Calculated properties

BeCu2GeTe4 (I-4), for T = 600 K by r2SCAN+rVV10 → phonon frequency below which 50% of the heat is carried 35 1/cm, phonon frequency below which 90% of the heat is carried 76 1/cm
YAsS4 (P-1), for T = 300 K by r2SCAN+rVV10 → phonon frequency below which 50% of the heat is carried 35 1/cm, phonon frequency below which 90% of the heat is carried 103 1/cm